First-principles data

Task: estimate the r²SCAN result for Pt2Al3 in P-3m1.
Answer: Pt-5d N(E_F) per eV per Pt atom 0.096 and Al-3p N(E_F) per eV per Al atom 0.15

Task: estimate the GGA-PBEsol result for Ti3PtZn2 in P4mm.
Answer: bulk elastic modulus 145 GPa

Task: estimate the a fit to the RPA's screening (on r2SCAN's bands) result for Cs4Te3SeS2 in P1.
Answer: screening wavenumber 1.13 Å⁻¹

Task: estimate the r²SCAN result for the yttrium thiophosphate(213) surface in I4_1/acd (S (out of PS) termination above 2 S (out of Y2S2), S, 2 S, 2 Y (out of Y2S2), P (out of PS) and P3S3).
Answer: E_surf 0.27 J m-2

Q: What does r²SCAN give for AlRuSc2 in P4/mmm?
A: The interband ε_2 at 0.5 eV is 27, the interband ε_2 at 0.75 eV is 21, the interband ε_2 at 1 eV is 11, the interband ε_2 at 1.25 eV is 22, the interband ε_2 at 1.5 eV is 26 and the interband ε_2 at 2 eV is 19.

Q: What does r²SCAN give for Li7NbO6 in R3?
A: The average static dielectric constant is 13.1, the average polar phonon energy is 84 meV and the mean phonon energy is 52 meV.

Q: What does r²SCAN give for Na2Ga11O17 in R-3m?
A: The formation energy is -2.01 eV atom⁻¹.

Task: estimate the r²SCAN result for Sc5Sn3 in P6_3/mcm.
Answer: CIELAB lightness L* 76, CIELAB a* 3, CIELAB b* (+ yellow, − blue) 2 and CIELAB chroma C* 4

Q: What does HSE06 give for suzukiite (BaO7Si2V)?
A: The computed minimum vertical gap between the valence and conduction bands is 4.53 eV.

Q: What does PET-OMat-S (machine-learned potential) give for PtTiV3Zr in R3m?
A: The minimum optical phonon frequency ω_min at the Γ point (imaginary modes negative) is 132.1 cm⁻¹.

Task: estimate the r2SCAN+U shifted to the HSE06 gap result for CeCl5Sc in P2_1/m.
Answer: computed absorption onset energy minus bandgap 0.15 eV, photon energy at which the direct absorption coefficient reaches 10 μm⁻¹ 1.04 eV and ideal solar cell efficiency for a 0.5 μm thick absorber with direct absorption only 25.0 %

Q: What does r2SCAN with HSE06 band edges give for an As vacancy (V_As) in As2Mg in I4_122 (at the defect's most favorable μ limit)?
A: The formation energy with the Fermi level at midgap is 1.72 eV.

Q: What does r2SCAN+rVV10 give for silicon monotelluride in Cmc2_1?
A: The intralayer electron effective mass is 0.23 m₀, the m*_DOS (electrons) is 0.53 m₀, the effective conduction band density of states (300 K) is 9.8e+18 cm^-3, the energy distance from the lowest conduction band to the next is 0.91 eV, the hole effective mass is 0.66 m₀ and the in-plane hole effective mass is 0.54 m₀.

Q: What does r²SCAN give for LaFe6Pd2TlSb24 in R-3?
A: The optical dielectric constant calculated with r2SCAN is 32.21.

Task: estimate the r2SCAN+rVV10 result for ordered Cs0.5K0.5CaBi in P4mm.
Answer: zz component of the Cs electric-field-gradient tensor in its principal axis system 0.36 ×10²¹ V/m², EFG asymmetry parameter η at the Cs site 0.00, magnitude of C_Q(Cs) 0.030 MHz, position of the highest-frequency peak in the cesium NQR spectrum 0.006 MHz, zz component of the K electric-field-gradient tensor in its principal axis system -0.18 ×10²¹ V/m² and EFG asymmetry parameter η at the K site 0.00

Task: estimate the HSE06 result for Al2Ga4O9 in P-3c1.
Answer: total magnetic moment per atom 0.00 μB per atom

Task: estimate the r²SCAN result for a Mg–Ta defect pair (Mg_Zr–Ta_Zr) in baddeleyite (zirconia) (remark: the host may rearrange around Mg_Zr–Ta_Zr(+1)).
Answer: charge-state transition level (-1/+1) referenced to the VBM 0.38 eV

Q: What does r2SCAN+U+rVV10 give for Br8K3MnNa3 in R-3m?
A: The magnitude of C_Q(Na) is 0.671 MHz, the position of the highest-frequency peak in the sodium NQR spectrum is 0.341 MHz, the zz component of the Mn electric-field-gradient tensor in its principal axis system is 0.41 ×10²¹ V/m², the EFG asymmetry parameter η at the Mn site is 0.00, the magnitude of C_Q(Mn) is 3.27 MHz and the position of the highest-frequency peak in the manganese NQR spectrum is 0.982 MHz.

Task: estimate the r2SCAN+rVV10 result for Bi6CoIr in C2/m.
Answer: zz component of the Co electric-field-gradient tensor in its principal axis system 0.82 ×10²¹ V/m², EFG asymmetry parameter η at the Co site 0.91, magnitude of C_Q(Co) 8.34 MHz and position of the highest-frequency peak in the cobalt NQR spectrum 1.63 MHz

Q: What does r²SCAN give for CaCdSe2 in Pmn2_1?
A: The D_calc is 4.68 g/cm^3, the energy relative to the most stable decomposition products is 15 meV per atom and the cohesive energy (E_coh) is 3.58 eV atom⁻¹.

Task: estimate the r²SCAN result for the platinum(II) sulfide(102) surface in P4_2/mmc (remark: may be polar).
Answer: E_surf 1.19 J m-2

Q: What does r2SCAN+rVV10 give for MnP-type ruthenium monophosphide?
A: The computed bandgap energy is 0.00 eV.

Task: estimate the HSE12s result for the Cl6Cs2FeLi(110) surface in Fm-3m (thickness t = 14.1 Å) (remark: not the ground state).
Answer: total magnetic moment per atom 0.50 μB per atom

Q: What does r²SCAN give for Hf3Ru in Immm?
A: The per-atom electron population of the occupied Hf(5d) states is 3.0, the occupied Hf 5d band center relative to the Fermi level is -2.12 eV, the per-atom electron population of the occupied Ru(4d) states is 7.3 and the occupied Ru 4d band center relative to the Fermi level is -2.81 eV.